{"compound": "ordered ZnSiAs1.5P0.5", "space_group": "C2", "method": "GGA-PBEsol", "unit cell volume [Å³]": 329.6, "number of atoms in the cell": 16}
{"compound": "Ca3HfZrO7", "space_group": "I4mm", "method": "GGA-PBEsol", "unit cell volume (24 atoms) [Å³]": 332.4}
{"compound": "SnCd4SeTe4", "space_group": "R3m", "method": "GGA-PBEsol", "unit cell volume (hexagonal axes) [Å³]": 803.0, "number of formula units Z": 3}
{"compound": "LaPdIn", "space_group": "P-62m", "method": "r²SCAN", "unit cell volume (Z = 3) [Å³]": 217.9}
{"compound": "CdHg4Zn3Te8", "space_group": "P3m1", "method": "r²SCAN", "unit cell volume [Å³]": 525.5, "number of atoms in the cell": 16}
{"compound": "zinc telluride", "space_group": "F-43m", "method": "RPBE+D4+SOC", "unit cell volume [Å³]": 223.9, "number of atoms in the cell": 8}
{"compound": "β-acetonitrile (C2H3N)", "space_group": "Cmc21", "method": "rVV10", "unit cell volume (Z = 4) [Å³]": 224.1}
{"compound": "MnRu2Zn", "space_group": "Fm-3m", "method": "r²SCAN", "remark": "not the ground state; doubtful", "unit cell volume (16 atoms) [Å³]": 212.9, "volume per atom [Å³]": 13.31}
{"compound": "strontium hexafluorozirconate", "space_group": "Cmme", "method": "r²SCAN", "unit cell volume [Å³]": 440.6, "number of atoms in the cell": 32}
{"compound": "Mg2Au4InSn", "space_group": "R-3m", "method": "r²SCAN", "unit cell volume (hexagonal axes, 24 atoms) [Å³]": 456.7}
{"compound": "Ba3Bi2N7", "space_group": "I4/mmm", "method": "r²SCAN", "unit cell volume (24 atoms) [Å³]": 432.2}
{"compound": "BaSr2Y4O9", "space_group": "R3", "method": "r²SCAN", "unit cell volume (hexagonal axes) [Å³]": 790.0, "number of formula units Z": 3}
{"compound": "Mn4BeAlB4", "space_group": "Immm", "method": "r²SCAN", "unit cell volume [Å³]": 183.0, "number of atoms in the cell": 20}
{"compound": "SnSi7Ge3C5", "space_group": "Cm", "method": "MACE-MPA-0 (machine-learned potential)", "unit cell volume [Å³]": 474.0, "number of formula units Z": 2}
{"compound": "YRh", "space_group": "P6_3/mmc", "method": "MACE-MPA-0 (machine-learned potential)", "unit cell volume (Z = 2) [Å³]": 91.64}
{"compound": "MnFe", "space_group": "Pmmn", "method": "r²SCAN", "unit cell volume [Å³]": 50.28, "number of formula units Z": 2}
{"compound": "Cs3Cu2AuZr3N6", "space_group": "C222", "method": "GGA-PBEsol", "unit cell volume (30 atoms) [Å³]": 597.8}
{"compound": "ScPtIn", "space_group": "P-62m", "method": "r²SCAN", "unit cell volume [Å³]": 174.6, "number of atoms in the cell": 9}
{"compound": "SrCuAs", "space_group": "I41md", "method": "r²SCAN", "unit cell volume (Z = 4) [Å³]": 268.6}
{"compound": "Ti2FeCu", "space_group": "P4/mmm", "method": "MACE-MPA-0 (machine-learned potential)", "unit cell volume (4 atoms) [Å³]": 54.53}
{"compound": "YRh3B2", "space_group": "P6/mmm", "method": "r²SCAN", "unit cell volume [Å³]": 78.48, "number of formula units Z": 1}
{"compound": "calcium metaniobate", "space_group": "Cmcm", "method": "HSE", "unit cell volume (36 atoms) [Å³]": 464.0}
{"compound": "SrLa3Si8", "space_group": "C222", "method": "DFT-LDA", "unit cell volume [Å³]": 500.7, "number of formula units Z": 2}
{"compound": "aluminium niobate", "space_group": "I-4m2", "method": "r²SCAN", "unit cell volume (12 atoms) [Å³]": 136.9, "volume per atom [Å³]": 11.40}
{"compound": "Sr2ZrN2", "space_group": "P-3m1", "method": "vdW-DF-cx", "unit cell volume (5 atoms) [Å³]": 95.95}
{"compound": "Hf3SnH", "space_group": "Pm-3m", "method": "BEEF-vdW", "unit cell volume [Å³]": 87.94, "number of atoms in the cell": 5}
{"compound": "SrSn3Te3Se", "space_group": "Amm2", "method": "HSE", "unit cell volume [Å³]": 519.6, "number of atoms in the cell": 16}
{"compound": "V2Ni", "space_group": "I4/mcm", "method": "r²SCAN", "unit cell volume (Z = 4) [Å³]": 152.2}
{"compound": "SmNiRuGe2", "space_group": "I-4m2", "method": "PBEsol+U", "remark": "doubtful: the cell isn't fully relaxed", "unit cell volume (Z = 2) [Å³]": 176.5}
{"compound": "dysprosium chromate", "space_group": "I4_1/amd", "method": "GGA-PBE", "unit cell volume [Å³]": 322.8, "number of formula units Z": 4}
{"compound": "ReTe2", "space_group": "P-3m1", "method": "rev-vdW-DF2", "unit cell volume (3 atoms) [Å³]": 75.92, "volume per atom [Å³]": 25.31}
{"compound": "antimony tritelluride", "space_group": "R-3m", "method": "PBE+D4", "unit cell volume (hexagonal axes, Z = 3) [Å³]": 471.4, "volume per atom [Å³]": 31.42}